crystal, space group, method, result
PdMn₂N, Pmmn, r²SCAN, total spin moment 0.00 μB/formula unit
NaSb, P2₁/c, r²SCAN+rVV10, magnetic moment 0.00 μB per formula unit
Pb2CdTeO6, C2/c, r²SCAN, net moment 0.00 μB/formula unit
Ga₈CuSc₂, P4/mmm, r²SCAN, total magnetic moment per formula unit 0.00 μ_B